Calculated properties

GGA-PBEsol predicts that Co4FeMn (space group P6/mmm) (remark: another spin order may be lower) has a magnetic moment of 11.24 μB per formula unit.
DFT-LDA gives CuNi3 (space group C2/m) a magnetic moment per formula unit of 1.41 μB.
PBEsol+U predicts that HfNbO8TaTi (space group P-1) (remark: another spin order may be lower) has a net magnetic moment of 1.16 μB per formula unit.
GGA-PBEsol gives CaNiSn (space group P4/nmm) a total magnetic moment of 0.00 μB per formula unit.
r²SCAN predicts that MgP2 (space group I4122) has a magnetic moment of 0.00 μB per formula unit.
r2SCAN+rVV10 predicts that AgO6PSc2 (space group P21) has a M_tot of 0.00 μB per formula unit.
r2SCAN+rVV10 predicts that ClOSb (space group P21/c) has a magnetic moment of 0.00 μB/formula unit.
r2SCAN+rVV10 predicts that BiLaO2 (space group Cmcm) has a magnetic moment of 0.00 μB per formula unit.
r2SCAN+rVV10 gives FeIrO4 (space group I41md) a total spin moment per formula unit of 0.00 μB.
r²SCAN predicts that Co3Fe3Mn2 (space group R-3m) (remark: another spin order may be lower) has a total spin moment of 18.90 μB/formula unit.
r²SCAN predicts that PbPoO3 (space group P21/c) has a total spin moment per formula unit of 0.00 μB.
r2SCAN+rVV10 gives O23Se11Sr (space group Pc) a net magnetic moment of 0.00 μB/formula unit.
HSEsol predicts that LiAg7Mg16Al8Te32 (space group I-42m) has a magnetic moment per formula unit of 0.00 μB.
r2SCAN+rVV10 gives In4SnBi2Te (space group I-42m) a net moment m per formula unit of 0.00 μ_B.
r²SCAN gives HgK2S4Sn (space group I-42m) a magnetic moment of 0.00 μB per formula unit.
r2SCANh gives O24Pb8WZr7 (space group Pm-3m) a total spin moment of 2.0 μB/formula unit.
r2SCAN+rVV10 predicts that As3Cs5K4 (space group P-3m1) has a magnetic moment per formula unit of 0.00 μB.
HSE06+D3 predicts that Ga2TeSe (space group R3m) has a total spin moment per formula unit of 0.00 μB.
DFT-LDA predicts that Cr4Cu2CN (space group Pmm2) has a M_tot of 0.00 μB per formula unit.
r2SCAN+U gives F4NiPd (space group P-1) a net moment per formula unit of 0.00 μB.
r2SCAN+rVV10 gives Bi2NiS5 (space group P1) a net moment per formula unit of 0.00 μB.
r2SCAN+D4 gives AsClTe (space group P-3m1) a total magnetic moment of 0.00 μB per formula unit.
GGA-PBEsol predicts that Pd2MnNiO4 (space group C2/m) (remark: another spin order may be lower) has a magnetic moment of 4.37 μB/formula unit.
r2SCAN+U+rVV10 predicts that Cl3CrRb (space group Pm-3m) has a net magnetic moment of 4.0 μB per formula unit.